Computed values

We ran DFT (r2SCAN) on Sc6Bi2As [P-62m] and found that its relative change in magnetic moment per unit volumetric strain, (dM/M)/(dV/V) is 1.42 and its bulk modulus of elasticity is 77.2 GPa.
We ran DFT (r2SCAN) on MnNi₃ [P6₃/mmc, hexagonal] and found that its relative change in magnetic moment per unit volumetric strain, (dM/M)/(dV/V) is 0.69 and its bulk modulus of elasticity is 176 GPa.
When La₂CuZnSi₂ [P6̄m2, hexagonal] is calculated with DFT (r2SCAN), the relative change in magnetic moment per unit volumetric strain, (dM/M)/(dV/V) is -2.90 and the bulk modulus of elasticity is 82.0 GPa.
When Fe₂CoB₂ [P4/mbm, tetragonal] is calculated with DFT (r2SCAN), the relative change in magnetic moment per unit volumetric strain, (dM/M)/(dV/V) is 0.84 and the bulk modulus of elasticity is 249 GPa.
We ran DFT (r2SCAN) on Ba3Sr4Ca2 [C2/m] and found that its relative change in magnetic moment per unit volumetric strain, (dM/M)/(dV/V) is -0.10 and its bulk modulus of elasticity is 11.3 GPa.
We ran DFT (r2SCAN) on Sc₂ZrAl₂ [Cmcm, orthorhombic] and found that its relative change in magnetic moment per unit volumetric strain, (dM/M)/(dV/V) is 2.26 and its bulk modulus of elasticity is 85.0 GPa.
When HoFeSi [P4/nmm, tetragonal] is calculated with DFT (r2SCAN) (remark: 4f moments left out), the relative change in magnetic moment per unit volumetric strain, (dM/M)/(dV/V) is 0.27 and the bulk modulus of elasticity is 99.3 GPa.
We ran DFT (r2SCAN) on NiRh₆Cu [C2/m, monoclinic] and found that its relative change in magnetic moment per unit volumetric strain, (dM/M)/(dV/V) is 1.90 and its bulk modulus of elasticity is 253 GPa.
We ran DFT (r2SCAN) on TaCoRhGa [F4̄3m, cubic] and found that its relative change in magnetic moment per unit volumetric strain, (dM/M)/(dV/V) is 0.24 and its bulk modulus of elasticity is 220 GPa.
When Ti5O9 [P1] is calculated with r2SCAN+U, the relative change in magnetic moment per unit volumetric strain, (dM/M)/(dV/V) is -0.01 and the bulk modulus of elasticity is 189 GPa.
We ran DFT (r2SCAN) on SrRh₂Ga₂B [P4/mmm, tetragonal] and found that its relative change in magnetic moment per unit volumetric strain, (dM/M)/(dV/V) is 3.65 and its bulk modulus of elasticity is 109 GPa.
When Zr₄TiZn₃ [P4/mmm, tetragonal] is calculated with DFT (r2SCAN), the relative change in magnetic moment per unit volumetric strain, (dM/M)/(dV/V) is 0.87 and the bulk modulus of elasticity is 107 GPa.
We ran DFT (r2SCAN) on ZrNiRhIr [Pmmm, orthorhombic] and found that its relative change in magnetic moment per unit volumetric strain, (dM/M)/(dV/V) is 7.81 and its bulk modulus of elasticity is 224 GPa.
We ran DFT (r2SCAN) on HfFeIn₅ [P4/mmm, tetragonal] and found that its relative change in magnetic moment per unit volumetric strain, (dM/M)/(dV/V) is 1.08 and its bulk modulus of elasticity is 79.3 GPa.
When Eu₂B₅O₉Br [Pnn2, orthorhombic] is calculated with DFT (r2SCAN), the relative change in magnetic moment per unit volumetric strain, (dM/M)/(dV/V) is 0.00 and the bulk modulus of elasticity is 74.9 GPa.
We ran DFT (r2SCAN) on Fe₂RuSi [F4̄3m, cubic] and found that its relative change in magnetic moment per unit volumetric strain, (dM/M)/(dV/V) is 0.67 and its bulk modulus of elasticity is 230 GPa.
When Y10CoAl3 [P63/mmc] is calculated with DFT (r2SCAN), the relative change in magnetic moment per unit volumetric strain, (dM/M)/(dV/V) is 8.65 and the bulk modulus of elasticity is 50.0 GPa.
When Sr₄Ti₄O₁₁ [Pmm2, orthorhombic] is calculated with r2SCAN+U, the relative change in magnetic moment per unit volumetric strain, (dM/M)/(dV/V) is 0.96 and the bulk modulus of elasticity is 158 GPa.
We ran r2SCAN+U on NiInO₃ [R3c, rhombohedral] and found that its relative change in magnetic moment per unit volumetric strain, (dM/M)/(dV/V) is 1.49 and its bulk modulus of elasticity is 158 GPa.
We ran DFT (r2SCAN) on Zr4CoAl [P4/mcc] and found that its relative change in magnetic moment per unit volumetric strain, (dM/M)/(dV/V) is 3.55 and its bulk modulus of elasticity is 108 GPa.
When EuRu₄P₁₂ [Im3̄, cubic] is calculated with DFT (r2SCAN), the relative change in magnetic moment per unit volumetric strain, (dM/M)/(dV/V) is 0.10 and the bulk modulus of elasticity is 170 GPa.
When Cr₂C [P3̄m1, trigonal] is calculated with DFT (r2SCAN), the relative change in magnetic moment per unit volumetric strain, (dM/M)/(dV/V) is 4.66 and the bulk modulus of elasticity is 143 GPa.
When Sr₃Mn₄Ge₄ [I4̄3m, cubic] is calculated with DFT (r2SCAN), the relative change in magnetic moment per unit volumetric strain, (dM/M)/(dV/V) is 0.52 and the bulk modulus of elasticity is 52.0 GPa.
When CaScBi [P4/nmm, tetragonal] is calculated with r2SCAN+rVV10, the relative change in magnetic moment per unit volumetric strain, (dM/M)/(dV/V) is 1.16 and the bulk modulus of elasticity is 47.2 GPa.